DFT results

S4V3 (P63/m, #176)
functional: r²SCAN
V 3d contribution to N(E_F) in states per eV per V atom: 0.28
S 3p contribution to N(E_F) in states per eV per S atom: 0.049